| Compound | Symmetry | Functional | Result | lab value |
|---|---|---|---|---|
| RaTi2O5 | C2, monoclinic | HSE | calculated smallest direct gap 4.18 eV; calculated Eg (with SOC) 3.75 eV | - |
| Ag2ZnSiTe4 | I-42m, tetragonal | HSE | calculated smallest direct gap 0.96 eV; calculated Eg (with SOC) 0.72 eV; calculated minimum vertical band gap in the presence of SOC 0.72 eV | - |
| NaTl(BH4)2 | R-3m, rhombohedral | HSE | calculated smallest direct gap 5.70 eV; calculated Eg (with SOC) 4.74 eV; calculated minimum vertical band gap in the presence of SOC 5.26 eV | - |
| Tl2CuZnScSe4 | R3m, rhombohedral | HSE | calculated smallest direct gap 1.61 eV | - |
| Mg4TeSe2S | P-4m2 | HSE | calculated smallest direct gap 3.01 eV | - |
| Li2TlAsS4 | I-42m, tetragonal | HSE | calculated smallest direct gap 2.36 eV; calculated Eg (with SOC) 2.23 eV; calculated minimum vertical band gap in the presence of SOC 2.35 eV | - |
| Li2ScPuSe4 | P2/m, monoclinic | r²SCAN | calculated smallest direct gap 0.68 eV; calculated Eg (with SOC) 0.41 eV | - |
| MgAl2Te2S2 | R-3m, rhombohedral | HSE | calculated smallest direct gap 3.64 eV; calculated Eg (with SOC) 2.80 eV | - |
| PuHfF7 | P21 | HSE | calculated smallest direct gap 3.68 eV | - |
| RbNaMnCl4 | P21/m | HSE | calculated smallest direct gap 5.26 eV | - |
| Fr4ZnP2 | R-3m, rhombohedral | HSE | calculated smallest direct gap 1.41 eV; calculated Eg (with SOC) 1.02 eV; calculated minimum vertical band gap in the presence of SOC 1.34 eV | - |
| CdTe | Pbca, orthorhombic | HSE | calculated smallest direct gap 1.67 eV; calculated Eg (with SOC) 1.41 eV; calculated minimum vertical band gap in the presence of SOC 1.41 eV | CdTe (F-43m): band gap = 1.45 eV (bulk); CdTe (phase not stated): band gap = 1.44 eV (298 K, one of two phases listed, phase not identified) |
| lammerite (Cu3(AsO4)2) | P21/c | r²SCAN | calculated smallest direct gap 1.29 eV | - |
| BaFe(CO3)2 | P-1, triclinic | HSE | calculated smallest direct gap 3.98 eV | - |
| TlZnOF3 | Pmn2_1, orthorhombic | HSE | calculated smallest direct gap 2.02 eV; calculated Eg (with SOC) 2.00 eV | - |
| Na3UI2Br6 | C2/m, monoclinic | r²SCAN+U | calculated smallest direct gap 0.82 eV; calculated Eg (with SOC) 0.56 eV | - |